Calculated properties

Compound  Space group  Functional  Remark  Result
Ti2Au2In3Ga  Fmmm  r2SCAN+SOC  -  unit cell volume 585.4 Å³; number of atoms in the cell 32
As2AlN3  R3  PBEsol  -  unit cell volume (hexagonal axes, Z = 6) 471.4 Å³; volume per atom 13.09 Å³
BaFe₂ZrO₆  R3  PBE  -  unit cell volume (hexagonal axes, 30 atoms) 383.6 Å³
YNi₂Si₂  I4/mmm  r2SCAN  -  unit cell volume (Z = 2) 147.8 Å³
SnSi2Ge3  I-4m2  GFN1-xTB (tight binding)  -  unit-cell volume (12 atoms) 294.4 Å³
Cs₄CuHgAs₂  C2/m  PBEsol  -  cell volume (Z = 2) 552.8 Å³; volume per atom 34.55 Å³
silver(I) nitrate (AgNO₃)  Pnma  r2SCAN  -  unit-cell volume 261.0 Å³; number of atoms in the cell 20
Pd₃Pt₂  I4/mmm  PBEsol  -  volume of the unit cell (10 atoms) 147.0 Å³; volume per atom 14.70 Å³
WSnTe₄  P6̄m2  vdW-DF-cx  -  volume of the unit cell (Z = 1) 165.6 Å³; volume per atom 27.60 Å³
CsZnCl₃  R3̄m  PBEsol  -  cell volume V (hexagonal axes) 1159 Å³; number of atoms in the cell 45
Be₂Zn₂CdSSe₄  Imm2  PET-OMat-S (machine-learned potential)  -  volume of the unit cell (Z = 2) 427.1 Å³
La₂VNiO₆  R3̄  PBEsol  not the ground state  volume of the unit cell (hexagonal axes) 345.5 Å³; number of atoms in the cell 30
HeAs2O3  Fd-3m  r2SCAN+rVV10  -  cell volume V (96 atoms) 1399 Å³; volume per atom 14.57 Å³
WGeSi  P4mm  PBEsol  -  unit cell volume (Z = 4) 169.7 Å³; volume per atom 14.14 Å³
Sr₂ZrTiO₆  I4/m  PBE  -  unit cell volume (20 atoms) 263.2 Å³
CdSiBi₂  I4̄2d  r2SCAN  -  unit cell volume (Z = 4) 538.2 Å³; volume per atom 33.64 Å³